Ti4Mo3Al9 (P4/mmm) by r2SCAN -> density of states N(E) averaged over approximately E_F ± 0.4 eV 0.595 states/eV per atom
Sr3Mg2Al4 (#12) by r2SCAN -> heat of formation -0.2 eV/atom
Zr3TaAu8 (#71) by r2SCAN -> calculated VBM–CBM gap 0.0 eV
CrPt5 (#123) by MACE-MPA-0 (machine-learned potential) -> lowest Γ-point phonon frequency excluding acoustic modes (imaginary reported as negative) 49.10 1/cm
NbVO4 (#12) by HSE06 -> calculated VBM–CBM gap 2.9 eV
Sr2AgGa3Al4 (#115), Li on the Ag site, 1 out of 4 by r2SCAN+SOC -> substitutional energy 0.2 eV
CsPuH2Br8 (#2) by HSE06 -> calculated VBM–CBM gap 1.5 eV
Bi2Cu5B4O14 (P-1) by r2SCAN+U -> Curie point 15 K, mean-field critical temperature 46 K, paramagnetic Curie–Weiss temperature 11 K, spin-wave bandwidth 49 meV, spin-wave stiffness coefficient 103 meV Å², magnetic exchange stiffness (A_ex) 0.14 pJ/m
BaSr5Ag6 (#65) by r2SCAN -> plasma frequency 4.48 eV, RMS Fermi velocity 5.47 ×10⁵ m/s, interconnect figure of merit ρλ 14.2 ×10⁻¹⁶ Ω m², minimum plasma frequency 4.40 eV, maximum plasma frequency 4.59 eV, best-axis ρλ 13.9 ×10⁻¹⁶ Ω m²
CaIn2Te4 (#82) by PBEsol -> static k value 15
Li4NiSbO6 (C2) by r2SCAN+U shifted to the HSE06 gap -> calculated absorption onset relative to the band gap 0.11 eV, threshold energy for direct absorption of 10 per micrometer 2.52 eV, direct contribution to the absorption coefficient at 589 nm 0.00 per μm, theoretical maximum power conversion efficiency of a 0.5 μm thick solar cell from direct absorption 6.6 %
La8GeAs3Se4 (#166) by r2SCAN+rVV10 -> compression modulus 71 GPa
Ca3InN3 (#176), (0001) surface, slab thickness = 10.0 Å by HSE06 -> conduction band minimum below the vacuum level 2.8 eV
BiSb3Te6 (Cm), N on Te's site, site 2a at 0.77 0 0.59, in the growth that favours it most by r2SCAN+rVV10 with HSE06 band edges -> E_form (E_F at midgap) 2.85 eV
MnV4S8 (#216) by r2SCAN -> Mn local moment 3.99 μ_B, V local moment 1.47 μ_B
Ba7Zr(BO3)6 (#148), (11-20) surface, terminated by a half layer of Ba2O2 over Ba by r2SCAN -> energy of occupied surface states above the valence band maximum 0.17 eV, direction-averaged surface stress (tensile positive) 0.7 N/m
Au3ScO6 (#2), N on the O site, 2i site at (0.32, 0.65, 0.67) by r2SCAN with HSE06 band edges -> unpaired-electron count n_unp at a net charge of +1 0.00, unpaired-electron count n_unp at a net charge of 0 1, unpaired-electron count n_unp at a net charge of -1 0.00
non-crystalline 39.1Al2O3·37.7HfO2·17.4SiO2·5.8Y2O3 by r2SCAN+rVV10 (remark: a learned potential made the glass; this method failed its lab check; its conductivities tend to be low) -> k_AF (T = 300 K) 0.944 W m-1 K-1, thermal diffusivity coefficient at 300 K 0.388 mm²/s
strontium nitride iodide (#166) by r2SCAN+rVV10 -> magnitude of the N quadrupole coupling constant 0.513 MHz, highest pure quadrupole resonance frequency of nitrogen 0.385 MHz, V_zz at the I nucleus 17.6 ×10²¹ V/m², η_Q(I) 0.00, magnitude of the I quadrupole coupling constant 292 MHz, highest pure quadrupole resonance frequency of iodine 87.7 MHz
LiAgHgSiTe4 (#7) by HSE06 -> calculated smallest direct gap 1.322 eV
Ti6CoAl2 (#189) by r2SCAN -> plasma frequency 1.74 eV, RMS Fermi velocity 1.33 ×10⁵ m/s, interconnect figure of merit ρλ 23.5 ×10⁻¹⁶ Ω m², minimum plasma frequency 1.68 eV, maximum plasma frequency 1.84 eV, best-axis ρλ 21.6 ×10⁻¹⁶ Ω m²
ZrIrCuIn (#216) by r2SCAN -> density of states N(E) averaged over approximately E_F ± 0.2 eV 0.659 states/eV per atom, ⟨v_F⟩ 3.989 10⁵ m/s, direction-averaged Drude plasma frequency 4.262 eV, (ρλ)_avg over directions 12.00 10⁻¹⁶ Ω m²
MgSn2ZnTe4 (#12) by PBEsol -> lowest Γ-point phonon frequency excluding acoustic modes (imaginary reported as negative) 35.39 1/cm
BaIr4Sn6 (#121), neutral vacant Ir site, Ir-rich limit by r2SCAN -> defect formation enthalpy ΔH_f 1.8 eV